Computed values

We ran DFT (r2SCAN) on IrNaO$_4$Pt (Imma) and found that its c-axis electron effective mass is 0.67 m₀, its electron effective mass along b is 0.74 m₀ and its electron effective mass along a is 1.1 m₀.
We ran r2SCAN+rVV10 on La$_2$Na$_3$NpTe$_6$ (C2/m) and found that its electron effective mass along b is 0.53 m₀, its electron effective mass along a direction 18° from [100] is 0.55 m₀ and its electron m* at 18° relative to the a–b plane normal is 0.61 m₀.
We ran DFT (r2SCAN) on Cu$_4$Se$_4$Ti (I$\bar{4}$2m) and found that its in-plane (ab) electron effective mass is 1.5 m₀ and its c-axis electron effective mass is 1.1 m₀.
When AgGeO(AsO4) (C2/c) is calculated with DFT (r2SCAN), the electron effective mass along b is 0.29 m₀, the electron m* at 5° relative to the a–b plane normal is 0.31 m₀ and the electron effective mass along a direction 5° from [100] is 0.37 m₀.
When KCd2Zn2As2P (R-3m) is calculated with DFT (r2SCAN), the in-plane (ab) electron effective mass is 0.075 m₀ and the c-axis electron effective mass is 0.15 m₀.
When I$_6$O$_{18}$PaRb$_2$ (R$\bar{3}$) is calculated with DFT (r2SCAN), the in-plane (ab) electron effective mass is 1.3 m₀ and the c-axis electron effective mass is 1.3 m₀.
When Gd$_7$O$_{26}$Ti$_8$ (P1) is calculated with r2SCAN+U, the effective electron mass at 8° to the [10$\bar{1}$] direction is 15 m₀, the effective electron mass at 17° to the [101] direction is 20 m₀ and the electron effective mass at 8° from the normal to the ac plane is 37 m₀.
When C$_6$H$_{22}$N$_2$O$_6$P$_2$ (P2$_1$/c) is calculated with r2SCAN+rVV10, the electron effective mass along a direction 4° from [100] is 1.7 m₀, the electron effective mass along b is 2.2 m₀ and the electron m* at 4° relative to the a–b plane normal is 8.0 m₀.
We ran r2SCAN+rVV10 on Br$_2$CsSe$_4$Tc$_3$ (P2$_1$/c) and found that its electron effective mass along a direction 8° from [100] is 0.87 m₀, its electron m* at 8° relative to the a–b plane normal is 1.4 m₀ and its electron effective mass along b is 33 m₀.
We ran r2SCAN+U on Li3Fe2(PO4)3 (P21/c) and found that its electron effective mass along b is 49 m₀.
When Cs$_2$LiPS$_4$ (P$\bar{1}$) is calculated with r2SCAN+rVV10, the electron effective mass m$_e$* (12° off the b-axis) is 0.65 m₀, the electron effective mass at 9° from the c axis is 1.6 m₀ and the electron effective mass m* along a direction tilted 8° from the reciprocal axis a* is 5.2 m₀.
When NdS$_6$Sm$_2$Tl$_3$ (C2/m) is calculated with r2SCAN+rVV10, the electron effective mass along b is 0.60 m₀, the electron effective mass along a is 0.61 m₀ and the effective electron mass along c* is 7.9 m₀.
We ran r2SCAN+U+rVV10 on Br$_6$In$_2$NaTi (P$\bar{1}$) and found that its electron effective mass at 13° from the c axis is 2.8 m₀ and its effective electron mass at 20° to the [101] direction is 4.9 m₀.
We ran DFT (r2SCAN) on AgO$_8$RbS$_2$ (C2/m) and found that its electron effective mass along b is 0.96 m₀ and its electron effective mass m* along a direction tilted 2° from the reciprocal axis a* is 20 m₀.
We ran DFT (r2SCAN) on vanadium dioxyfluoride (P1) and found that its [1$\bar{1}$0]-direction electron mass is 0.92 m₀.
We ran DFT (r2SCAN) on InAl2CrSe6 (C2/c) and found that its electron m* at 5° relative to the a–b plane normal is 4.6 m₀, its electron effective mass along a direction 5° from [100] is 8.0 m₀ and its electron effective mass along b is 11 m₀.
When C$_{14}$H$_{24}$Cu$_2$O$_{18}$ (P$\bar{1}$) is calculated with r2SCAN+rVV10, the electron effective mass along a direction 2° from [100] is 6.6 m₀.
We ran r2SCAN+rVV10 on CsUOBr4 (C2/m) and found that its effective electron mass at 25° to the [101] direction is 11 m₀, its electron effective mass along b is 14 m₀ and its [10$\bar{1}$]-direction electron mass is 31 m₀.
We ran r2SCAN+rVV10 on Br$_8$Cu$_2$SnTl (P$\bar{1}$) and found that its electron effective mass m$_e$* (4° off the b-axis) is 1.7 m₀, its electron m* at 10° relative to the a–b plane normal is 11 m₀ and its electron effective mass m* along a direction tilted 3° from the reciprocal axis a* is 37 m₀.
When Rb4CoSi2O7 (P-1) is calculated with r2SCAN+U, the effective electron mass at 25° to the [111] direction is 43 m₀.
When Ba$_2$K$_3$S$_6$U (C2/m) is calculated with r2SCAN+rVV10, the electron effective mass along b is 6.1 m₀ and the electron effective mass along a is 9.7 m₀.
When AgCs$_3$Se$_2$ (R$\bar{3}$c) is calculated with r2SCAN+rVV10, the in-plane (ab) electron effective mass is 0.49 m₀ and the c-axis electron effective mass is 0.28 m₀.
When Fe4O2(O3)(AsO4)3(O2)2 (Cmm2) is calculated with r2SCAN+U, the c-axis electron effective mass is 31 m₀.
We ran DFT (r2SCAN) on Ag$_5$Ba$_2$S$_6$Y (C2/m) and found that its electron effective mass along b is 0.35 m₀, its electron effective mass along a direction 20° from [100] is 0.58 m₀ and its electron m* at 20° relative to the a–b plane normal is 1.7 m₀.
We ran DFT (r2SCAN) on NbO$_8$P$_2$Pb (C2/m) and found that its effective electron mass along a* is 4.7 m₀, its electron effective mass along b is 4.7 m₀ and its c-axis electron effective mass is 11 m₀.
When Na$_2$Se$_4$TiU (P2/m) is calculated with DFT (r2SCAN), the electron effective mass along a direction 2° from [100] is 1.2 m₀, the electron effective mass along b is 1.3 m₀ and the electron m* at 2° relative to the a–b plane normal is 5.6 m₀.
We ran DFT (r2SCAN) on KO$_9$S$_2$V (P2$_1$2$_1$2$_1$) and found that its electron effective mass along a is 0.94 m₀.
We ran r2SCAN+rVV10 on As$_4$Ba$_5$ (Cmce) and found that its electron effective mass along b is 1.4 m₀, its c-axis electron effective mass is 1.8 m₀ and its electron effective mass along a is 9.5 m₀.
We ran DFT (r2SCAN) on IO$_9$PrV$_2$ (Pbcm) and found that its c-axis electron effective mass is 1.8 m₀ and its electron effective mass along a is 50 m₀.
When MgHfV2O6 (P1) is calculated with r2SCAN+U, the electron effective mass m$_e$* (16° off the b-axis) is 14 m₀ and the electron m* at 6° relative to the a–b plane normal is 18 m₀.
When MgZnNiF6 (P-31c) is calculated with r2SCAN+U, the in-plane (ab) electron effective mass is 34 m₀.
When CaIrCl6 (C2/m) is calculated with r2SCAN+rVV10, the electron effective mass along a direction 5° from [100] is 9.8 m₀, the electron m* at 5° relative to the a–b plane normal is 43 m₀ and the electron effective mass along b is 47 m₀.